First-principles data

| compound | symmetry | theory | remark | result |
|---|---|---|---|---|
| Fe8Co3ZnO16 | Pm, #6 | r²SCAN+U | - | magnetic moment 9.00 μB per formula unit |
| ScGdSb4 | Amm2, #38 | GGA-PBE | another spin order may be lower | total magnetic moment 6.90 μB per formula unit |
| BeCa2GeSiO7 | P21, #4 | r²SCAN+rVV10 | - | total magnetic moment per formula unit 0.00 μB |
| WNb11LaO29 | Cm, #8 | r²SCAN | the magnetic order is undecided | total spin moment 0.32 μB/formula unit |
| Zr2Sc7N6 | P-31m, #162 | r²SCAN+rVV10 | - | magnetic moment per formula unit 0.00 μB |
| FeMnB2 | I41md, #109 | r²SCAN | - | net magnetisation 3.91 μB per formula unit |
| RhMnLa2O6 | P21/c, #14 | r²SCAN+U | - | magnetic moment per formula unit 0.00 μB |
| VLi5O4 | Pmn21, #31 | r²SCAN | - | total spin moment per formula unit 0.00 μB |
| MoHfGe | Pnma, #62 | GGA-PBEsol | - | net moment 0.00 μB/formula unit |
| LaSbS3 | R3c | HSEsol | - | net magnetisation 0.00 μB per formula unit |
| Mn2MoWP4 | P-6m2, #187 | r²SCAN | - | magnetic moment 0.00 μB per formula unit |
| Y2RuCo3 | R-3m | LDA | - | net moment 0.00 μB/formula unit |